Within r2SCAN, the magnesium chromium nitride Mg₃CrN₄ (space group C2/m, monoclinic) is found to have a unit cell volume of 370.5 Å³ and a number of atoms in the cell of 32.
Within r2SCAN, CaLi₂SiSe₄ (space group I-42m, tetragonal) is found to have a unit cell volume of 360.8 Å³ and a number of formula units Z of 2.